crystal; space group; system; method; remark; result
CuMnAs (001) on top of Nb2Se9 (001); -; -; r2SCAN+rVV10; this method failed a lab check: work of separation; work per unit area to separate the interface into two free surfaces 2.31 J m-2
GaAlPAs; Pmm2; -1% biaxial strain in the (001) plane; GFN1-xTB (tight binding); -; "strain energy per atom 1.371 meV atom⁻¹; average in-plane stress (tensile positive) -0.997 GPa"
Hf2Ta4Ge3C3; C2/c; -; r²SCAN; -; calculated bandgap energy 0.00 eV
ScIrSi; Pnma; holes; r2SCAN + SOC; The undoped crystal's own electrons and holes change the coefficient by 10 μV/K or more up to 10²¹ per cm³ at 300 K, up to 10²¹ at 600 K and up to 10²¹ at 900 K, and the second set's often at heavier doping and lower temperature too. Those values, of which some even have their sign reversed, hang on the overlap, and on giving electrons and holes the same relaxation time. HSE06 gives these bands no gap; "absolute Seebeck coefficient S(T = 600 K) at doping level N = 1e+18 cm⁻³ -10 μV/K; absolute Seebeck coefficient S(T = 600 K) at doping level N = 1e+19 cm⁻³ -10 μV/K; absolute Seebeck coefficient S(T = 600 K) at doping level N = 1e+20 cm⁻³ -9 μV/K; absolute Seebeck coefficient S(T = 600 K) at doping level N = 1e+21 cm⁻³ 0 μV/K"
In3Ga5N8; Cm; neutral N vacancy (V_N) (site 4 of 6), 32-atom cell, from the pure elements; MACE-MPA-0 (machine-learned potential); -; defect formation energy 1.95 eV
NaInO2; R-3m; -; r²SCAN; -; "shortest In–O bond length 2.20 Å; shortest Na–O bond length 2.43 Å"
CsK5Ru2O9; Pnma; -; r²SCAN; -; ΔEf -1.52 eV atom⁻¹
wurtzite AlN; P63mc; Ca on Al's site next to a vacancy of Al; HSE06; "Ca_Al–v_Al(+2) can rearrange into a lower defect; the host may rearrange around Ca_Al–v_Al(+2); Ca_Al–v_Al can rearrange into a lower defect; v_Al can rearrange into a lower defect"; complex binding energy for (Ca_Al–V_Al)[+2] from Ca_Al[+1] + V_Al[+1] (energy cost of separating the pair) 2.07 eV
Sr2PtAuIn12; I4/mmm; -; HSE06; -; calculated bandgap energy 0.00 eV
BaYAuTeSe2; Cmcm; -; r2SCAN + SOC; The undoped crystal's own electrons and holes change the coefficient by 10 μV/K or more up to 10¹⁸ per cm³ at 900 K, and the second set's often at heavier doping and lower temperature too. Those values hang on the gap, and on giving electrons and holes the same relaxation time. r2SCAN usually makes a gap too narrow. HSE06 gives these bands a gap of 1.43 eV; "electrical conductivity per relaxation time σ/τ of the undoped material at 600 K 0.00017 ×10¹⁸ per Ω m s; electrical conductivity per relaxation time σ/τ of the undoped material at 900 K 0.0099 ×10¹⁸ per Ω m s"
K2H2AlOF5; Cmcm; substitutional In on the Al site (In_Al), 1 in 4; HSE06; -; "calculated width of the largest electronic gap close to EF 7.293 eV; calculated gap between the highest occupied and lowest unoccupied levels 7.293 eV"
CaMg2Al2N4; Cm; at 600 K; r²SCAN; -; "κL along a 5.0 W m-1 K-1; lattice thermal conductivity along the b axis 8.4 W m-1 K-1; κ_lat (c axis) 5.1 W m-1 K-1"
Cs2Mo5O16; C2/c; -; HSE06; -; calculated bandgap energy 4.39 eV
NiThF6; Fm-3m; -; r2SCAN+U; -; "AFM–PM transition temperature TN 1.6 K; mean-field estimate of the ordering temperature 2.2 K; TCW -2.6 K; magnon bandwidth W 0.62 meV"
NaAcFeH6; P3m1; -; r²SCAN; -; "shortest Fe–H bond length 1.60 Å; shortest Na–H bond length 2.34 Å; shortest Ac–H bond length 2.50 Å"
LaIr4In; F-43m; -; r²SCAN; -; "reflectivity for light of wavelength 450 nm 57 %; reflectivity for light of wavelength 550 nm 70 %; reflectivity for light of wavelength 633 nm 68 %; reflectivity for light of wavelength 650 nm 68 %"
ZnTlSb; Pnma; -; r2SCAN+rVV10; -; "Vzz at the Zn nucleus 2.66 ×10²¹ V/m²; Zn quadrupolar asymmetry parameter ηQ 0.20; abs(CQ) for Zn 7.86 MHz; highest-frequency Zn NQR line 2.34 MHz; Vzz at the Tl nucleus -6.16 ×10²¹ V/m²; Tl quadrupolar asymmetry parameter ηQ 0.94"
MgPdO3; P-31c; -; HSE06; -; calculated bandgap energy 2.92 eV
Zr2MoB2; P4/mbm; -; r²SCAN; -; "volume-normalized absorption cross section of a small nanosphere in water (400–700 nm) 13 μm²/μm³; volume-normalized absorption cross section of a small nanosphere in water (700–1350 nm) 5.6 μm²/μm³"
Ta4ZnGeC2; P-6m2; -; r²SCAN; -; "reflectivity for light of wavelength 450 nm 43 %; reflectivity for light of wavelength 550 nm 50 %; reflectivity for light of wavelength 633 nm 50 %; reflectivity for light of wavelength 650 nm 52 %"
Cs2PbZn2S4(010) slab; C2/m; 8.1 Å film; r²SCAN; -; CBM depth below vacuum 2.08 eV
Ba2Sr2Ca3; P-1; -; r²SCAN; -; "elastic constant C11 28.0 GPa; elastic constant C12 5.3 GPa; elastic constant C13 1.8 GPa; elastic constant C22 24.2 GPa; elastic constant C23 7.7 GPa; elastic constant C33 28.5 GPa"
SrTeO4; Pbcn; -; r²SCAN; -; "ρ 5.01 g/cc; ΔE vs. competing phases -112 meV atom⁻¹; E_coh 4.53 eV atom⁻¹"
Ba2MnPdO6; R-3m; -; r2SCAN+U shifted to the HSE06 gap; -; "calculated absorption threshold measured from the band-gap energy 0.05 eV; absorption threshold for vertical transitions at α = 10 μm⁻¹ 1.94 eV; coefficient of direct absorption for 589 nm light 20 per μm; theoretical maximum power conversion efficiency of a 0.5 μm thick solar cell from direct absorption 27.3 %"
Ni2RhPt5; Pbam; -; r²SCAN; -; net magnetic moment μ 0.43 μB/atom
InV5O12; C2/c; -; r2SCAN+U; -; energy of the lowest non-altermagnetic order relative to the lowest altermagnetic order -0.1 meV per magnetic atom
La3Cu2Si4; C2/m; -; r²SCAN; -; "lanthanum 5d density of states at the Fermi energy per eV per lanthanum atom 0.94; lanthanum 4f density of states at the Fermi energy per eV per lanthanum atom 0.057; copper 3d density of states at the Fermi energy per eV per copper atom 0.098; silicon 3p density of states at the Fermi energy per eV per silicon atom 0.17"
C12H12AlCl2N; P21; -; r2SCAN+rVV10; -; "average QTAIM charge of N -1.27 e; average QTAIM charge of H 0.06 e; average QTAIM charge of Al 2.43 e; average QTAIM charge of C -0.02 e; average QTAIM charge of Cl -0.83 e"
BiAs3; Pmm2; -; r2SCAN+rVV10; -; g(EF) 0.086 per eV per atom
C12H16NiO2S8; P-1; -; r2SCAN+rVV10; -; "Ni 3d electron count per atom (filled states) 8.6; DOS-weighted average of E − E_VBM over occupied Ni 3d states -1.80 eV; H 1s electron count per atom (filled states) 0.7; DOS-weighted average of E − E_VBM over occupied H 1s states -5.71 eV; C 2p electron count per atom (filled states) 2.8; DOS-weighted average of E − E_VBM over occupied C 2p states -5.55 eV"
stannite Ag2CdGeSe4; I-42m; n-type carriers; r2SCAN + SOC; The undoped crystal's own electrons and holes change the coefficient by 10 μV/K or more up to 10¹⁸ per cm³ at 600 K and up to 10¹⁹ at 900 K, and the second set's often at heavier doping and lower temperature too. Those values hang on the gap, and on giving electrons and holes the same relaxation time. r2SCAN usually makes a gap too narrow. HSE06 gives these bands a gap of 0.81 eV; maximum power factor per unit relaxation time (PF/τ) for Seebeck magnitudes ≥ 100 μV/K at 900 K 5.2 ×10¹⁰ W/(m K² s)
Rb2Mg2PBi; P4mm; -; r²SCAN; -; average volume per atom 31.1 Å³ per atom